First-principles data

When BiCuCa [No. 186] is calculated with PBE, the magnetic moment is 0.00 μB/formula unit. When Fe₂Ta₄C [No. 227] is calculated with r2SCAN, the net moment per formula unit is 0.00 μB. We ran r2SCAN+U on Fe₄Bi₃LaO₁₂ [No. 146] and found that its net moment is 0.00 μB/formula unit. When U2Ir2In [P4/mbm] is calculated with LDA (remark: other calculations of this phase find no net moment), the net magnetic moment is 0.64 μB per formula unit.